Calculated properties

* CsCdBrCl2 (space group P4/mmm): DD-RSH-CAM with spin-orbit coupling computed band gap Eg 4.22 eV